Calculated properties

Formula	Space group	Case	experimental value	Method	Remark	Result
Cr2RuPt9	P4/mmm	-	-	r²SCAN	-	elastic constant C11 321 GPa; elastic constant C12 190 GPa; elastic constant C13 189 GPa; elastic constant C33 334 GPa; elastic constant C44 104 GPa; elastic constant C66 111 GPa
Zr2Ti2Cu2O	I4/mmm, #139	-	-	r²SCAN	-	mass per unit volume 6.45 g/cm³; energy above the lowest-energy combination of other phases 89 meV atom⁻¹; atomisation energy per atom 5.37 eV atom⁻¹; DOS at EF 0.87 per eV per atom
GaAl3P2Sb2	Cm, #8	-	-	HSE06	-	mean atomic volume 24.6 Å^3/atom
HfZrSnC	P63mc	-	-	r²SCAN	-	color coordinate L* 75; a* 0.00; CIELAB b* -2; C*ab 2
Tl2NiMnO6	P21/c	-	-	r2SCANh	-	enthalpy of formation -1.25 eV atom⁻¹
O1-CoO2	P-3m1	-	-	r²SCAN	-	calculated band gap 0.30 eV
Ca4Al3CrSiBO14	P1, #1	-	-	r2SCAN+U	-	enthalpy of formation -3.18 eV atom⁻¹
Ba6Cu2N	P21/c, #14	-	-	r²SCAN	-	Bader partial charge averaged over Ba sites 0.86 e; Bader partial charge averaged over Cu sites -1.66 e; Bader partial charge averaged over N sites -1.87 e
Cr2F5	C2/c	-	-	r2SCAN+U	without LO-TO splitting	maximum zone-center phonon frequency (no LO-TO splitting) 625 cm⁻¹
ScNi4As2	P42/mnm, #136	-	-	phonons alone in r2SCAN, at 300 K	-	electronic mean free path ℓ at T = 300 K from r²SCAN, with any spin–orbit coupling correction included 5.3 nm; phonon-limited electrical resistivity at 300 K (r2SCAN, including any spin-orbit correction) 36.06 μΩ cm
K4PaNp3O12	R-3, #148	-	-	r2SCAN+U	-	magnetic polarization J 0.22 T
CuInSiTe4	I-4, #82	(001) surface plane, terminated by a half layer of Te over Si, from the bulk band edges	-	r2SCAN+rVV10	-	surface electron affinity χ 4.02 eV
SrPdSn3	I4mm, #107	-	-	r²SCAN	-	average linear thermal expansion coefficient at 300 K 14.7 10⁻⁶/K; mean coefficient of linear thermal expansion from 300 to 1000 K 15.1 10⁻⁶/K; coefficient of thermal expansion at 300 K in the full quasiharmonic approximation 16.1 10⁻⁶/K; electronic contribution to the thermal expansion coefficient 0.1 10⁻⁶/K; thermodynamic Gruneisen parameter (300 K) 1.78; isochoric temperature derivative of pressure at 300 K 2.8 MPa/K
Ba4Mn3HfO12	R-3m	-	-	r2SCAN+U	-	total magnetic moment per atom 0.00 μB/atom
Sc5Si3	P63/mcm, #193	-	-	r²SCAN	-	maximum phonon energy 43 meV
MnIr4Ga	P-6m2	-	-	r²SCAN	-	mass per unit volume 17.59 g/cm³; energy above the lowest-energy combination of other phases 165 meV atom⁻¹; atomisation energy per atom 5.94 eV atom⁻¹; DOS at EF 0.86 per eV per atom
pyrolusite (manganese dioxide)	-	-	bulk modulus = 260 GPa (pyrolusite, isothermal)	r2SCAN+U	-	bulk elastic modulus 250 GPa
Ag16Be8Ge7TeO32	C2, #5	-	-	HSE06	-	calculated SOC-corrected band gap 1.80 eV; mass per unit volume 6.41 g/cm³; energy above the lowest-energy combination of other phases 57 meV atom⁻¹
La3Pt2Au3Bi	P-62m, #189	-	-	PBEsol	-	enthalpy of formation -0.87 eV atom⁻¹
Y6Se3S2	C2/m, #12	-	-	r²SCAN	-	principal component of the electric field gradient at the sulfur site -0.29 ×10²¹ V/m²; sulfur electric field gradient (EFG) asymmetry parameter 0.04; magnitude of e²qQ/h at the S site 0.493 MHz; highest NQR transition frequency for S 0.247 MHz
manganese monogermanide	P6/mmm, #191	(10-10) surface plane, d_slab = 15.9 Å	-	r²SCAN	-	workfunction 4.46 eV
CaIrIn4	Pmma	-	-	r²SCAN	-	color coordinate L* 83; a* -2; CIELAB b* 0.00; C*ab 2
KCuCrCl6	C2, #5	-	-	r2SCAN+U+rVV10	-	energy above hull (E_hull) 35 meV atom⁻¹; mass per unit volume 2.69 g/cm³
Zr2Rh6C	Fm-3m, #225	-	-	r²SCAN	-	avg. Bader vol. (Zr) 12.2 Å³; avg. Bader vol. (Rh) 16.1 Å³; avg. Bader vol. (C) 6.8 Å³
Sm3SbO7	Cmcm, #63	-	-	r²SCAN	-	rms atomic displacement of samarium per Cartesian direction at 298 K 0.077 angstrom; rms atomic displacement of antimony per Cartesian direction at 298 K 0.051 angstrom; rms atomic displacement of oxygen per Cartesian direction at 298 K 0.084 angstrom
Zn4Te3Se	P-43m, #215	-	-	r2SCAN+rVV10	-	ratio of bulk modulus to shear modulus 2.12; longitudinal sound velocity vL 4.00 km s⁻¹; shear-wave speed cs 2.15 km s⁻¹; mean sound velocity vm 2.40 km s⁻¹; Debye temperature (ΘD) 239 K; minimum phonon thermal conductivity 0.52 W/(m·K)
WMn3Pt12	P4/mmm, #123	-	-	r2SCAN + spin-orbit coupling	-	m_orb(W) for M ∥ c -0.015 μB
La2GaN3	C2/c	at 300 K	-	r²SCAN	-	frequency at 50% cumulative lattice thermal conductivity 49 cm⁻¹; frequency at 90% cumulative lattice thermal conductivity 191 cm⁻¹
zircon-type ZrSiO4	-	pair made of a vacant oxygen site and a hydrogen interstitial defect	-	HSE06	-	metastable (+3/+2) level relative to the valence band maximum 4.04 eV; metastable (+3/+2) level's depth below the conduction band minimum 2.41 eV; metastable (0/-1) level relative to the valence band maximum 5.33 eV; metastable (0/-1) level's depth below the conduction band minimum 1.12 eV
perovskite calcium ruthenium trioxide	-	T = 300 K	-	r²SCAN	-	frequency at 50% cumulative lattice thermal conductivity 87 cm⁻¹; frequency at 90% cumulative lattice thermal conductivity 213 cm⁻¹
Hf2MoGa	P4/mmm, #123	-	-	r²SCAN	-	R at λ = 450 nm 52 %; R at λ = 550 nm 48 %; R at λ = 633 nm 47 %; R at λ = 650 nm 47 %
SnZrCl6	R-3, #148	-	-	SOGGA	-	frequency of the lowest Γ-point optical mode (negative values denote imaginary frequencies) 50.85 cm⁻¹; average ε∞ 4.900; static refractive index n(0) averaged over directions 2.213